Computed values

With DFT-r2SCAN, we obtain for CuSiPS (Pmn2₁) a unit-cell volume of 141.5 Å³ and a number of formula units Z of 2.
With DFT-r2SCAN, we obtain for CdNbCu₄ (F4̄3m) a unit cell volume of 329.9 Å³, a number of atoms in the cell of 24 and a volume per atom of 13.74 Å³.
With r²SCAN+rVV10, we obtain for Ba4RhNBr2 (P2/m) a cell volume of 251.0 Å³ and a number of formula units Z of 1.
With r²SCAN+rVV10, we obtain for Rb₂SnCl₂F₂ (I4/mmm) a unit cell volume (14 atoms) of 362.5 Å³.
With r²SCAN+rVV10, we obtain for 2H-TaTe₂ a conventional cell volume (6 atoms) of 165.5 Å³ and a volume per atom of 27.59 Å³.
With rVV10, we obtain for AgNCO (Cmcm) a cell volume (Z = 4) of 242.3 Å³ and a volume per atom of 15.14 Å³.
Calculations on Pd₂BC₂ (I4/mmm) with DFT (LDA) yield a unit cell volume of 99.57 Å³, a number of formula units Z of 2 and a volume per atom of 9.957 Å³.
With DFT-PBEsol, we obtain for InAu3O2 (R-3m) a unit cell volume (hexagonal axes) of 339.9 Å³ and a number of formula units Z of 3.
With DFT-r2SCAN, we obtain for Ti₄Co₅Ni (P4/mmm) (remark: doubtful) a volume of the unit cell (Z = 1) of 128.6 Å³.
Calculations on MgZn2SnSe4 (I-42m) with DFT (LDA) yield a cell volume (Z = 2) of 409.9 Å³.
With PET-OMAD-S (machine-learned potential), we obtain for In₂Au₄BiSb (Amm2) a unit cell volume (32 atoms) of 693.3 Å³ and a volume per atom of 21.66 Å³.
With DFT-r2SCAN, we obtain for Ba3WInP4 (P-1) a unit cell volume of 1092 Å³, a number of atoms in the cell of 36 and a volume per atom of 30.33 Å³.
With DFT-PBEsol, we obtain for Ti₇Pd₉Sb₉ (C2) a cell volume V of 1028 Å³ and a number of formula units Z of 2.
With HSE06+D3, we obtain for NaOCN (R3m) a unit-cell volume (hexagonal axes, Z = 3) of 163.8 Å³.
With DFT-PBEsol, we obtain for HfCo₄Ga₃ (I4/mmm) a cell volume V of 196.6 Å³ and a number of formula units Z of 2.
Calculations on InAl₅P₄As₂ (P3m1) with DFT-HSE06 yield a cell volume V of 265.2 Å³ and a number of atoms in the cell of 12.
With DFT-r2SCAN, we obtain for LaAcGa2O6 (R32) a unit cell volume (hexagonal axes, Z = 3) of 362.1 Å³ and a volume per atom of 12.07 Å³.
With DFT-r2SCAN, we obtain for LaYB₁₂ (Fm3̄m) a unit cell volume of 560.6 Å³ and a number of formula units Z of 4.
Calculations on Ta₃Nb₂Al₆ (Cmmm) with DFT-r2SCAN yield a volume of the conventional unit cell (Z = 2) of 362.6 Å³ and a volume per atom of 16.48 Å³.
Calculations on La₃AlSe₂ (Immm) with r²SCAN+rVV10 yield a unit cell volume of 356.3 Å³, a number of atoms in the cell of 12 and a volume per atom of 29.69 Å³.
Calculations on CdHgZn₂Te₂Se₂ (P2) with DFT-r2SCAN yield a cell volume V of 229.8 Å³, a number of atoms in the cell of 8 and a volume per atom of 28.73 Å³.
With DFT-r2SCAN, we obtain for DyBeSi (P6₃/mmc) a conventional cell volume (Z = 2) of 104.2 Å³ and a volume per atom of 17.37 Å³.
With DFT-PBEsol, we obtain for La₃Au₃As₂PH₃ (R3) a cell volume V (hexagonal axes) of 638.2 Å³, a number of formula units Z of 3 and a volume per atom of 17.73 Å³.
Calculations on CsRbCu₄V₂S₈ (Pm) with PET-OMAD-S+D3(BJ) (machine-learned potential) yield a unit cell volume of 331.9 Å³ and a number of atoms in the cell of 16.